Formula & Symmetry & System & Method & Electronic DOS in a window of about ±0.2 eV centered on the Fermi energy [states/eV per atom] \\
\hline
hexagonal PtTe2 & P6_3mc, no. 186 & isolated sheet, 3 monolayers & HISS+SOC & 0.195 \\